DFT results

We ran DFT-r2SCAN on ErReB4 (space group Pbam, orthorhombic) and found that its formation energy is -0.67 eV/atom.
We ran HSE06+SOC on p-type transport in BaSn2S3 (space group P21/m, monoclinic) and found that its highest power factor over relaxation time (300 K) is 4.1 ×10¹⁰ W/(m K² s), its highest power factor over relaxation time (600 K) is 8.6 ×10¹⁰ W/(m K² s) and its highest power factor over relaxation time (900 K) is 11 ×10¹⁰ W/(m K² s).
We ran DFT-r2SCAN on β-zinc metaphosphate and found that its elastic constant (C44) is 9.6 GPa, its elastic constant (C55) is 28.0 GPa, its elastic constant (C66) is 13.2 GPa, its elastic constant (C15) is -4.4 GPa, its elastic constant (C25) is 2.4 GPa and its elastic constant (C35) is -4.4 GPa.
When a neutral Ti vacancy in TiPdSi (space group Pnma) (Ti-rich) is calculated with DFT-r2SCAN, the unrelaxed formation energy is 3.56 eV and the change of net moment is 0.0 μB.
We ran r2SCAN+rVV10 on Fr2ZnBr4 (space group P21/m) and found that its formation energy is -1.64 eV/atom.
We ran r2SCAN+rVV10 with HSE06 band edges on BeTe(110) deposited on rhombohedral BaTiO3(11-20) and found that its valence offset (film less substrate) is 3.61 eV and its conduction offset (film less substrate) is 2.32 eV.
When BaY6Si3B6O24F2 (space group P3m1) is calculated with DFT-r2SCAN, the hole mass (in the ab plane) is 11 m_e and the hole mass (along c) is 48 m_e.
We ran DFT-r2SCAN on NbO2 (space group C2) (at 300 K) and found that its median free path (heat carriers) is 28 nm, its median speed (heat carriers) is 3.0 km/s and its median lifetime (heat carriers) is 8.3 ps.
We ran r2SCAN+SOC on Ag3Sc(AsO4)2 (space group C2/m, monoclinic) (remark: The undoped crystal's own electrons and holes change the coefficient by 10 μV/K or more up to 10¹⁸ per cm³ at 900 K, and the second set's often at heavier doping and lower temperature too. Those values hang on the gap, and on giving electrons and holes the same relaxation time. r2SCAN usually makes a gap too narrow. HSE06 gives these bands a gap of 2.61 eV; The holes are so heavy that they may hop rather than move in bands, which the calculation assumes) and found that its undoped Seebeck coefficient (900 K) is -732 μV/K.
When anti-Th3P4-type Y4Sb3 is calculated with r2SCAN+rVV10, the field gradient Vzz (Y) is 0.06 ×10²¹ V/m², the field gradient's asymmetry (Y) is 0.00, the field gradient Vzz (Sb) is 7.80 ×10²¹ V/m², the field gradient's asymmetry (Sb) is 0.00, the quadrupole coupling size (Sb) is 102 MHz and the highest NQR line (Sb) is 30.7 MHz.
We ran r2SCAN+rVV10 on RbBa2USe5 (space group Immm, orthorhombic) and found that its formation energy is -1.85 eV/atom.
When Hf2GaSb3 (space group P-4m2, tetragonal) is calculated with DFT-r2SCAN, the states at the Fermi level per eV per atom of its element (Hf 5d) is 0.51, the states at the Fermi level per eV per atom of its element (Ga 4s) is 0.050, the states at the Fermi level per eV per atom of its element (Ga 4p) is 0.23, the states at the Fermi level per eV per atom of its element (Sb 5s) is 0.015 and the states at the Fermi level per eV per atom of its element (Sb 5p) is 0.19.
When pyrargyrite (Ag3SbS3) (space group R3c) is calculated with DFT-r2SCAN, the field gradient Vzz (S) is 9.37 ×10²¹ V/m², the field gradient's asymmetry (S) is 0.10, the quadrupole coupling size (S) is 15.7 MHz and the highest NQR line (S) is 7.87 MHz.
We ran r2SCAN+rVV10 on C18H14OS2 (space group P-1, triclinic) and found that its mean Bader charge (C) is -0.01 e, its mean Bader charge (H) is 0.06 e, its mean Bader charge (O) is -1.15 e and its mean Bader charge (S) is 0.26 e.
We ran DFT-r2SCAN on Fe2Te3O12 (space group P21/c) (remark: not the ground state) and found that its mean electron effective mass is 1.69 m_e.
When CaMgIn2 (space group Fm-3m, cubic) is calculated with DFT-r2SCAN, the wavelength (dip in reflectance) is 460 nm and the reflectance (dip in reflectance) is 46 %.
When ZrPtZn2 (space group F-43m) is calculated with DFT-r2SCAN, the bulk modulus is 150 GPa.
When the Zn(0001)/ML GaS contact is calculated with r2SCAN+rVV10, the unrelaxed work of separation is 0.309 J/m², the spacing is 3.385 Å, the work function of the contact is 4.312 eV and the change of vacuum level on adding the sheet is -0.121 eV.
We ran DFT-r2SCAN on Sr2Au3Zn4Bi (space group P-4m2) and found that its unscreened plasma energy of free electrons is 3.96 eV, its least unscreened plasma energy over polarisations is 1.74 eV, its lowest plasmon is 10.90 eV, its plasmonic quality −ε1/ε2 at 633 nm is 0.42, its sunlight absorbed by an opaque piece is 34 % and its daylight through a 10 nm film is 23 %.
When NaErCl4 (space group P2/c) (at 300 K) is calculated with r2SCAN+rVV10, the lattice thermal conductivity is 0.97 W/(m K), the isotopically pure lattice thermal conductivity is 0.98 W/(m K), the lattice thermal conductivity in 100 nm grains is 0.80 W/(m K), the lattice thermal diffusivity is 0.65 mm²/s, the isochoric heat capacity is 1.50 MJ/(m³ K) and the heat capacity weighted anharmonic linewidth percent of frequency is 5.7.
When NaAgPbCl4 (space group Imma) is calculated with r2SCAN+rVV10, the hole mass (along c) is 2.0 m_e, the hole mass (along b) is 3.9 m_e and the hole mass (along a) is 5.8 m_e.
We ran r2SCAN+SOC on Ni2Pd4Cu3 (space group C2/m, monoclinic) and found that its spin magnetisation is 0.23 T.
We ran DFT-PBEsol on In5GaP2As4 (space group P4mm, tetragonal) and found that its calculated band gap is 0.00 eV.
We ran DFT-r2SCAN on Ca2YRhO6 (space group P21/c) and found that its net magnetic moment is 0.20 μB/atom.
We ran DFT-r2SCAN on Sr2Bi2O2S3 (space group C2/m, monoclinic) and found that its shear modulus is 25 GPa and its Young's modulus is 63 GPa.
When Y5ZnS4 (space group I4/m, tetragonal) is calculated with DFT-r2SCAN, the permittivity at 633 nm (ε1) is -4.1 and the permittivity at 633 nm (ε2) is 10.
When Sc3BiO (space group Pm-3m, cubic) is calculated with vdW-DF2, the density of states within about 0.2 eV of the Fermi level is 1.319 states/eV per atom.
When Ca3MnC4 (space group C2/m, monoclinic) is calculated with DFT-r2SCAN, the lowest optical phonon at the zone centre (negative if imaginary) is 61.45 cm⁻¹.
We ran DFT-r2SCAN on bcc gold and found that its permittivity at 633 nm (ε1) is -13 and its permittivity at 633 nm (ε2) is 4.2.
We ran DFT-r2SCAN on HfPd3Au2 (space group Cmmm, orthorhombic) and found that its field gradient Vzz (Hf) is 5.73 ×10²¹ V/m², its quadrupole coupling size (Hf) is 467 MHz and its highest NQR line (Hf) is 99.9 MHz.
When BiPCl (space group C2/m, monoclinic) is calculated with r2SCAN+rVV10, the electron mass (along b) is 0.21 m_e, the electron mass (at 3° from [10−1]) is 0.54 m_e and the electron mass (at 13° from [101]) is 1.1 m_e.
We ran r2SCAN+rVV10 on SiB3(010) on CuInSe2(101) and found that its work of separation is 1.90 J/m², its shortest distance across is 2.11 Å and its interface dipole is 0.599 eV.